DFT results

crystal; method; electron Frohlich coupling; electron polaron binding [meV]; electron polaron mass [m_e]; mean longitudinal polar phonon [meV]
lisiguangite (BiCuPtS3); DFT-r2SCAN; 0.445; 6.3; 0.40; 14